Simulation summary

When AgRaBr3 [C2/m, No. 12] is calculated with r2SCAN+rVV10, the hole mass (along b) is 0.67 m_e, the hole mass (at 10° from [10−1]) is 2.0 m_e and the hole mass (at 30° from the normal to the ab plane) is 3.8 m_e.

We ran r2SCAN+rVV10 on cadmium selenide (CdSe) [P6_3mc, No. 186] and found that its hole mass (in the ab plane) is 1.0 m_e and its hole mass (along c) is 1.2 m_e. Experiment gives CdSe (hexagonal (C6v), P63mc) a hole mass of 1.1 m_e (single crystal, along c, A band). Experiment gives CdSe (wurtzite, P63mc) a hole mass of 0.45 m_e (in the basal plane, A valence band).

When CrSrTeO6 [P312, No. 149] is calculated with DFT-r2SCAN, the hole mass (in the ab plane) is 39 m_e and the hole mass (along c) is 49 m_e.

When C12H8Cl2N2O5 [P-1] is calculated with r2SCAN+rVV10, the hole mass (along a) is 1.3 m_e.